First-principles data

UVC₂ (space group #62) by r²SCAN => volume of the conventional unit cell 190.2 Å³, number of formula units Z 4
olivine-type Mg₂SiSe₄ by r²SCAN => cell volume (28 atoms) 656.6 Å³
CaPd₅Zn₂ (space group #139) by r²SCAN => conventional cell volume 249.1 Å³, number of atoms in the cell 16
Sn2Ge3Se5 (space group R-3m) by r²SCAN => cell volume V (hexagonal axes) 724.6 Å³, number of formula units Z 3
calcium orthotellurate (Ca₃TeO₆) (space group #148) by HSE12s => unit cell volume (hexagonal axes) 393.8 Å³, number of formula units Z 3
ordered Zr₀.₅Ti₀.₅O₂ (space group #119) by GGA-PBE => volume of the conventional unit cell 157.4 Å³, number of atoms in the cell 12
ZrWMo₂S₈ (space group #187) by rev-vdW-DF2 => unit-cell volume (Z = 1) 225.9 Å³
yttrium orthoaluminate (YAlO₃) (space group #167) by SevenNet-0 (machine-learned potential) => cell volume (hexagonal axes, 30 atoms) 312.3 Å³, volume per atom 10.41 Å³
CdMgSSe (space group #6) by r²SCAN => unit cell volume 205.8 Å³, number of formula units Z 2
Y₂HfO₅ (space group #63) by r²SCAN => unit-cell volume (32 atoms) 496.0 Å³
MoSnS₃Se (space group #156) by PBE+D3(BJ) => cell volume 122.6 Å³, number of formula units Z 1
Ta₆ReAu (space group #123) by r2SCAN+rVV10 => unit-cell volume 138.1 Å³, number of formula units Z 1, volume per atom 17.26 Å³
BaNb₄O₁₀ (space group #1) by r²SCAN => unit cell volume 203.2 Å³, number of atoms in the cell 15, volume per atom 13.55 Å³
ScWP₂ (space group #143) by r2SCAN+rVV10 => cell volume (76 atoms) 1275 Å³
Hf₃Zr₂Ti₂N₇ (space group #12) by r2SCAN+SOC => unit cell volume 313.7 Å³, number of atoms in the cell 28
IBr₂Cl (space group #11) by rev-vdW-DF2 => unit cell volume (8 atoms) 259.4 Å³, volume per atom 32.43 Å³
Ba₃In₂O₆ (space group #139) by PET-MAD-S 1.6 (machine-learned potential) => unit-cell volume (22 atoms) 382.8 Å³, volume per atom 17.40 Å³
ErAuAl (space group #62) by r²SCAN => unit cell volume 242.0 Å³, number of formula units Z 4
MnNi6Ga (space group P-6m2) by MACE-MPA-0 (machine-learned potential) => unit cell volume (Z = 1) 91.54 Å³, volume per atom 11.44 Å³
Zn₂HfO₄ (space group #74) by PBEsol+U => cell volume V (Z = 4) 328.9 Å³
Zr6AlGa2N3 (space group C2/m) by r²SCAN => volume of the unit cell 388.5 Å³, number of atoms in the cell 24, volume per atom 16.19 Å³
Zr₃ZnAl₂ (space group #123) by HSE => cell volume (6 atoms) 113.4 Å³, volume per atom 18.91 Å³
FePtPd2 (space group F-43m) by SevenNet-0 (machine-learned potential) => cell volume V 235.9 Å³, number of formula units Z 4
Pb₄HgS₅ (space group #166) by revPBE0 => unit-cell volume (hexagonal axes) 773.9 Å³, number of formula units Z 3, volume per atom 25.80 Å³
PbLa₂O₄ (space group #63) by BLYP => conventional cell volume 536.0 Å³, number of formula units Z 4
PtNi6 (space group R-3) by r²SCAN => unit cell volume (hexagonal axes) 237.6 Å³, number of formula units Z 3
Sr₂InTaO₆ (space group #12) by r²SCAN => unit cell volume 270.3 Å³, number of atoms in the cell 20
Ba₄Sb₂O (space group #54) by r²SCAN => unit cell volume (Z = 4) 1087 Å³, volume per atom 38.83 Å³
ZrMn₆AlIn₃Sn₂ (space group #187) by GGA-PBEsol => unit cell volume 211.0 Å³, number of formula units Z 1, volume per atom 16.23 Å³
bismuth arsenate (BiAsO₄) (space group #141) by r2SCAN+rVV10 => cell volume 338.2 Å³, number of atoms in the cell 24
Ni₃Co₂Cu (space group #164) by r²SCAN => unit cell volume 66.14 Å³, number of atoms in the cell 6, volume per atom 11.02 Å³
Nb2Rh (space group I4/mcm) by GGA-PBEsol => unit cell volume 200.7 Å³, number of atoms in the cell 12